DFT results

With MEAM (force field), we obtain for Ni4Pd (R-3m) a volume of the conventional unit cell (hexagonal axes) of 178.7 Å³ and a number of atoms in the cell of 15.
Calculations on Y8SiSe3S4 (R-3m) with r²SCAN yield a volume of the conventional unit cell (hexagonal axes) of 1090 Å³ and a number of formula units Z of 3.